Computed values

RPBE predicts that AuCuSn2 (P-3m1) has a unit cell volume (4 atoms) of 89.50 Å³.

DFT (PBEsol) gives MnCu₂SnTe₃Se (Cm) a unit-cell volume (16 atoms) of 427.4 Å³ and a volume per atom of 26.71 Å³.

SevenNet-0 (machine-learned potential) predicts that intermetallic LaIr₃Zn₂ (P6/mmm) has a cell volume V of 108.3 Å³ and a number of formula units Z of 1.

DFT (PBEsol) gives Sr6CSeCl6 (P4/mmm) a unit cell volume of 405.0 Å³, a number of atoms in the cell of 14 and a volume per atom of 28.93 Å³.

r²SCAN+rVV10 predicts that C₂H₁₀AlB₅N₂O₁₀ (Pc) has a cell volume of 544.8 Å³, a number of formula units Z of 2 and a volume per atom of 9.080 Å³.

r²SCAN+rVV10 predicts that the sodium chromium bromide NaCrBr₃ (Pnma) has a conventional cell volume of 500.2 Å³, a number of formula units Z of 4 and a volume per atom of 25.01 Å³.

DFT (PBEsol) predicts that Mg₃Zn₅S₄Se₄ (Pm) has a cell volume of 352.7 Å³ and a number of formula units Z of 1.

SevenNet-l3i5 (machine-learned potential) gives WCoSi (F-43m) a unit cell volume (Z = 4) of 171.6 Å³.

HSE06 hybrid DFT gives the zirconium palladium germanide ZrPdGe (P-62m) a unit cell volume of 154.0 Å³, a number of atoms in the cell of 9 and a volume per atom of 17.11 Å³.

r2SCAN meta-GGA gives intermetallic CaAgSn₂ (P4/nmm) a unit cell volume of 198.6 Å³ and a number of atoms in the cell of 8.

r2SCAN meta-GGA gives the vanadium chromium iridium nitride V₂CrIrN (P4/mmm) a volume of the conventional unit cell (5 atoms) of 58.85 Å³.

HSE06 hybrid DFT predicts that the strontium indium gallium oxide SrInGaO₄ (Imma) has a cell volume of 384.0 Å³ and a number of atoms in the cell of 28.

r2SCAN meta-GGA gives the nickel platinum sulfide Ni₂PtS₄ (Imma) a unit cell volume (Z = 4) of 452.8 Å³ and a volume per atom of 16.17 Å³.

DFT (PBE) predicts that ZrNiSi2 (Pmn21) has a unit cell volume of 116.0 Å³ and a number of formula units Z of 2.

DFT (PBEsol) predicts that CdBe₃Se₃Te (R3m) has a cell volume (hexagonal axes) of 498.3 Å³, a number of atoms in the cell of 24 and a volume per atom of 20.76 Å³.

r2SCAN meta-GGA gives intermetallic Rh₂Pd₃ (R-3m) a unit cell volume (hexagonal axes) of 216.3 Å³ and a number of atoms in the cell of 15.

r2SCAN meta-GGA gives the erbium indium telluride Er₂InTe (Cmcm) a cell volume V of 441.9 Å³ and a number of formula units Z of 4.

r²SCAN+rVV10 predicts that intermetallic HfCo₃ (R-3m) has a unit-cell volume (hexagonal axes, Z = 9) of 456.4 Å³.

DFT (PBE) predicts that galena (PbS) (Fm-3m) has a unit cell volume of 216.9 Å³, a number of formula units Z of 4 and a volume per atom of 27.11 Å³.

HSE06 hybrid DFT gives pre-perovskite PbTiO3 (I4/m) a cell volume (40 atoms) of 591.6 Å³.

rev-vdW-DF2 gives the hafnium tin zirconium selenide HfSn₂ZrSe₈ (P3m1) a unit cell volume of 310.1 Å³ and a number of formula units Z of 1.

PET-OMat-S (machine-learned potential) gives Ni3Sn-type La₃Al (P6₃/mmc) a conventional cell volume of 249.7 Å³ and a number of formula units Z of 2.

DFT (PBEsol) gives AuAg9In2 (P4/mmm) a unit cell volume of 208.5 Å³ and a number of formula units Z of 1.

r2SCAN meta-GGA gives Ba₂Sr₂Ti₃GeO₁₂ (R-3m) a unit cell volume (hexagonal axes) of 726.6 Å³, a number of atoms in the cell of 60 and a volume per atom of 12.11 Å³.